Computed values

Task: estimate the HSE06 result for Y2NiF8 (No. 12).
Answer: theoretical lowest direct bandgap 6.35 eV

Task: estimate the r2SCAN result for Ba6SnNb4O18 (No. 166).
Answer: phonon free energy Fph(50 K) 57 meV atom⁻¹, phonon free energy Fph(100 K) 55 meV atom⁻¹, phonon free energy Fph(200 K) 43 meV atom⁻¹, phonon free energy Fph(298 K) 23 meV atom⁻¹, phonon free energy Fph(600 K) -77 meV atom⁻¹ and phonon free energy Fph(1000 K) -266 meV atom⁻¹

Task: estimate the r2SCAN result for NiSi2 (No. 225).
Answer: bulk modulus B 162 GPa

Task: estimate the HSE06 result for Tl6PbCd9Te6F14 (No. 119).
Answer: theoretical energy gap 1.92 eV

Task: estimate the r2SCAN result for the (110) face of β-PbF2 (PbF2-terminated, with PbF2 beneath, from the bulk band edges).
Answer: E_vac − E_VBM 6.51 eV

Task: estimate the r2SCAN result for YMg10Ag2 (No. 69).
Answer: elastic modulus c44 41.2 GPa, elastic modulus c55 23.0 GPa and elastic modulus c66 28.8 GPa

Q: What does r2SCAN give for Li4OBr2 (No. 139) ((110)-plane biaxial strain: +2%) (remark: doubtful: the differences between the cells may be largely numerical noise or rounding)?
A: The energy relative to the unstrained structure is 2.310 meV atom⁻¹.

Q: What does HSE06 give for Au3Sn3Bi2Sb (No. 1)?
A: The theoretical energy gap is 0.00 eV.

Q: What does r2SCAN+rVV10, against HSE06's band edges give for an Ag atom occupying a Cd lattice site in LiMg2CdAlS5 (No. 5)?
A: The acceptor energy level EA measured from the top of the valence band is 1.69 eV, the acceptor PL peak energy is 2.08 eV and the classical barrier for nonradiative carrier capture is 2.71 eV.

Q: What does r2SCAN+rVV10 give for SrCa2LaTe4 (P2/m)?
A: The bulk modulus B is 44 GPa.

Q: What does r2SCAN with HSE06 band edges give for an In monovacancy in BaIn2O4 (No. 11) (2e site (0.84, 0.25, 0.89))?
A: The zero-phonon line for electron capture in charge state -2 is 1.88 eV, the relaxation energy E_rel (electron capture, initial charge -2) is 0.94 eV, the mean phonon energy ħω for electron capture at q = -2 is 41 meV, the lower bound on the Huang–Rhys factor S for electron capture in charge state -2 is 22.8, the classical barrier for nonradiative electron capture in the -2 charge state is 0.23 eV and the PL band maximum ħω_max for radiative capture of a CBM electron in charge state -2 is 0.94 eV.

Task: estimate the r2SCAN result for Sr3Ir4Ge4 (No. 217).
Answer: ε2 at 0.5 eV excluding the intraband (Drude) term 80, ε2 at 0.75 eV excluding the intraband (Drude) term 29, ε2 at 1 eV excluding the intraband (Drude) term 11, ε2 at 1.25 eV excluding the intraband (Drude) term 18, ε2 at 1.5 eV excluding the intraband (Drude) term 19 and ε2 at 2 eV excluding the intraband (Drude) term 11

Task: estimate the r2SCAN+rVV10 result for C18H15FO (Pc).
Answer: band-gap shift per unit pressure -75.3 meV/GPa, theoretical slope of Eg versus the natural logarithm of volume 0.87 eV, theoretical change in the smallest direct energy gap per unit volumetric strain 0.87 eV and bulk modulus (K) 11.5 GPa

Q: What does r2SCAN+rVV10 give for PbBi4Te7 (No. 164) (absolute temperature 300 K)?
A: The grain-interior phonon thermal conductivity parallel to a at 100 nm grain size is 1.2 W/m-K, the b-axis lattice thermal conductivity of a single 100 nm grain is 1.2 W/m-K and the c-axis lattice thermal conductivity of a single 100 nm grain is 0.32 W/m-K.

Task: estimate the r2SCAN result for SrFe6Ge6 (No. 191).
Answer: ρ × λ (worst axis) 49.5 ×10⁻¹⁶ Ω m²

Q: What does r2SCAN give for YZrAs2 (R-3m)?
A: The orbital-resolved DOS at EF for Y 4d (eV⁻¹ per Y atom) is 0.36, the orbital-resolved DOS at EF for Zr 4d (eV⁻¹ per Zr atom) is 1.06, the orbital-resolved DOS at EF for As 4s (eV⁻¹ per As atom) is 0.007 and the orbital-resolved DOS at EF for As 4p (eV⁻¹ per As atom) is 0.12.